Simulation summary

Compound & Symmetry & System & Method & Remark & Result & measured \\
\hline
KLiRuF$_6$ & P312 & - & r2SCAN shifted to the HSE06 gap & - & long-wavelength limit of the optical refractive index n$_∞$ 1.51; electronic part of the relative permittivity (ε$_{el}$) 2.27; real refractive index (589 nm) 1.53; birefringence in the long-wavelength limit 0.017; birefringence Δn at 589 nm 0.022; direct-transition absorption onset at α = 1 × 10⁴ cm⁻¹ 2.54 eV & - \\
BaSrZnF$_6$ & Imm2 & - & GAM & - & electron effective mass m* 0.55 m_e & - \\
Mg$_3$Zn$_4$ & P6$_3$/m & - & r²SCAN & - & n(Zn 3d) per atom summed over filled states 10; mean energy of the filled zinc 3d states measured from the Fermi level -7.80 eV & - \\
Mo$_2$Se$_3$S & P3m1 & - & r²SCAN & - & electron-phonon contribution to the band gap temperature coefficient at 300 K (fixed lattice) -0.19 meV/K; electron-phonon zero-point renormalization of the band gap (fixed lattice) -34 meV; phonon-induced band gap shift at 300 K (fixed lattice, including zero-point motion) -70 meV & - \\
La$_4$Sb$_3$ & I$\bar{4}$3d & - & r2SCAN+rVV10 & - & centroid of the La-projected phonon DOS 90 cm-1; centroid of the Sb-projected phonon DOS 106 cm-1 & - \\
Sc$_2$Rh$_5$AlB$_2$ & P4/mbm & hole transport & r2SCAN with spin–orbit coupling & The undoped crystal's own electrons and holes change the coefficient by 10 μV/K or more up to 10²¹ per cm³ at 300 K, up to 10²¹ at 600 K and up to 10²¹ at 900 K, and the second set's often at heavier doping and lower temperature too. Those values hang on the overlap, and on giving electrons and holes the same relaxation time. r2SCAN can close a real gap. HSE06 gives these bands no gap & maximum PF/τ at 300 K 8.5 ×10¹⁰ W/(m K² s); maximum PF/τ at 600 K 15 ×10¹⁰ W/(m K² s); maximum PF/τ at 900 K 14 ×10¹⁰ W/(m K² s) & - \\
ZrTa$_2$Fe$_3$ & P4/mmm & opposite spins on successive (110) layers & LDA & doubtful: it includes the strain energy of another functional's geometry & energy difference E − E(FM start) 10.51 meV per Fe atom & - \\
aluminum monoselenide (AlSe) & P$\bar{6}$m2 & - & r²SCAN & signs depend on the cell's orientation & second-order non-linear optical coefficient d22 -15.2 pm/V & - \\
NiRhP & P4/nmm & - & r²SCAN & - & 450 nm reflectance 45 %; 550 nm reflectance 53 %; 633 nm reflectance 50 %; 650 nm reflectance 50 % & - \\
titanium oxyfluoride (TiOF$_2$) & C222$_1$ & - & r2SCAN+rVV10 & - & vibrational Helmholtz free energy at 50 K 65 meV per atom; vibrational Helmholtz free energy at 100 K 64 meV per atom; vibrational Helmholtz free energy at 200 K 55 meV per atom; vibrational Helmholtz free energy at 298 K 39 meV per atom; vibrational Helmholtz free energy at 600 K -48 meV per atom; vibrational Helmholtz free energy at 1000 K -218 meV per atom & - \\
GeSbS & C2/m & 121Sb Mössbauer effect & r2SCAN+rVV10 & - & δ(Sb) relative to InSb -3.03 mm/s; quadrupolar coupling constant at the Sb nucleus 8.40 mm/s; V$_{zz}$(Sb) -19.1 ×10²¹ V/m²; quadrupole asymmetry parameter for antimony 0.36 & - \\
Sc5As2 & C2/c & - & r²SCAN & - & ΔE$_f$ -0.91 eV/atom & - \\
carbon occupying Ge or Si lattice sites at the interface of Si$_{0.5}$Ge$_{0.5}$ on (111)-oriented silicon & - & sheet concentration of 1.95×10¹⁴ atoms/cm² & r²SCAN & the alloy is an ordered stand-in & impurity energy on the Si sublattice in the first atomic plane of Si$_{0.5}$Ge$_{0.5}$, referenced to the principal interfacial site 0.00 eV; substitutional impurity energy on the germanium site in the bulk region of Si$_{0.5}$Ge$_{0.5}$, referenced to the principal interface site 0.13 eV; substitutional impurity energy on the silicon site in the bulk region of Si$_{0.5}$Ge$_{0.5}$, referenced to the principal interface site 0.13 eV & - \\
Ca$_2$Pd$_5$Bi & I4mm & - & r²SCAN & - & mean Bader charge on calcium atoms 1.35 e; mean Bader charge on palladium atoms -0.56 e; mean Bader charge on bismuth atoms 0.09 e & - \\
K$_3$NiO$_2$ & P4$_2$/mnm & - & r²SCAN & - & hole effective mass in the ab plane 26 m_e & - \\
SrAgScSe$_3$ & Pnma & - & HSE06 & - & theoretical smallest direct gap 1.70 eV; theoretical E$_{gap}$ with SO coupling 1.67 eV & - \\
Ti$_2$Mo$_3$Si$_4$ & P2$_1$/c & (010) surface, 13.2 Å thick film & r2SCAN+SOC & doubtful: it includes the strain energy of another functional's geometry & surface energy per unit area 2.25 J/m² & - \\
SrCuTiSe$_3$ & Cmcm & - & r²SCAN & - & ΔE$_f$ -1.39 eV/atom & - \\
Tb$_2$Mo$_3$Si$_4$ & P2$_1$/c & - & r²SCAN & - & ħω_p 1.55 eV; r.m.s. Fermi speed 2.23 ×10⁵ m/s; product of resistivity and mean free path 50.7 ×10⁻¹⁶ Ω m²; minimum unscreened plasma frequency 1.44 eV; ħω_p (max) 1.65 eV; resistivity scaling figure of merit ρλ for the best axis 45.8 ×10⁻¹⁶ Ω m² & - \\
BaPd$_4$CuSb$_2$ & R$\bar{3}$m & - & r²SCAN & - & real part of the dielectric constant at a wavelength of 633 nm -0.24; imaginary permittivity ε″ at 633 nm 15 & - \\
NiGaTeO$_6$ & P$\bar{3}$1c & - & r2SCAN+U & - & m$_e$* in the ab plane 6.2 m_e; conduction-band effective mass along c 8.0 m_e & - \\
Zr$_6$Ir$_5$Cu & Immm & - & r²SCAN & - & real part of the dielectric constant at a wavelength of 633 nm -5.7; imaginary permittivity ε″ at 633 nm 15 & - \\
aluminum niobate (AlNbO$_4$) & P2/c & - & PBEsol & - & ε(0) 22.6 & AlNbO4 (C2/m): static permittivity 12 (ceramic, at microwave frequency) \\
Sr$_4$P$_2$Te & Fd$\bar{3}$m & - & r2SCAN+rVV10 & - & G 5.8 GPa; modulus of elasticity 16.5 GPa; Poisson coefficient 0.42; ρ$_{calc}$ 3.26 g/cm³; K 32.7 GPa; universal elastic anisotropy (A$_U$) 5.8 & - \\
C$_{30}$H$_{15}$IN$_9$ & P1 & - & r2SCAN+rVV10 & - & mean Bader charge on carbon atoms 0.31 e; mean Bader charge on hydrogen atoms 0.11 e; mean Bader charge on nitrogen atoms -1.27 e; mean Bader charge on iodine atoms 0.25 e & - \\
CaAg$_2$Zn & Pnma & - & r²SCAN & - & V$_{zz}$(Ca) 1.69 ×10²¹ V/m²; quadrupole asymmetry parameter for calcium 0.74; unsigned quadrupole coupling constant (QCC) of Ca 1.67 MHz; highest Ca NQR frequency 0.336 MHz; V$_{zz}$(Ag) -6.24 ×10²¹ V/m²; quadrupole asymmetry parameter for silver 0.89 & - \\
GdZnSi & P$\bar{6}$m2 & - & a learned potential, harmonic, on a structure that the potential relaxed and DFT didn't & - & lowest Γ-point optical phonon frequency from a machine-learned potential (negative if imaginary) 112 cm-1; ML-potential frequency of the top Gamma-point phonon excluding the LO shift 361 cm-1; MLIP-predicted frequency of the softest cell-doubling mode (negative for an unstable mode) 60 cm-1; frequency of the most unstable phonon mode with a machine-learned interatomic potential (negative, or 0 if all modes are stable) 0 cm-1; phonon ω$_{max}$ (MLIP) 381 cm-1; mean phonon frequency ⟨ω⟩ (MLIP) 180 cm-1 & - \\
AgBiF4 & P4/mmm & O on F's site, in the growth that favours it most & r2SCAN with HSE06 band edges & further charges may be stable & formation energy at the VBM for charge state 0 1.47 eV; formation energy at the VBM for charge state -1 3.16 eV & - \\
Ga3NPAs & Cm & - & LDA & - & electronic DOS in a window of about ±0.4 eV centered on the Fermi energy 0.033 states/eV per atom & - \\
Pt$_5$Ag$_3$ & R$\bar{3}$m & - & LDA & - & electronic DOS in a window of about ±0.2 eV centered on the Fermi energy 0.728 states/eV per atom & - \\
Ba$_{11}$Ir$_4$O$_{24}$ & I4$_1$/a & - & r²SCAN & - & n(Ba 5p) per atom summed over filled states 5.9; centre of gravity of the occupied Ba 5p states with respect to the top of the valence band -11.23 eV; n(Ir 5d) per atom summed over filled states 6.0; centre of gravity of the occupied Ir 5d states with respect to the top of the valence band -5.27 eV; n(O 2p) per atom summed over filled states 5.1; centre of gravity of the occupied O 2p states with respect to the top of the valence band -2.52 eV & - \\
KRbH$_2$F$_4$ & I422 & under 8 GPa & LDA & - & lowest ω$_{opt}$(Γ) (< 0 if imaginary) 48.62 cm-1; orientationally averaged electronic relative permittivity ε$_r$,∞ 2.188; mean long-wavelength refractive index 1.479; signed birefringence (n$_ε$ − n$_ω$) -0.013 & - \\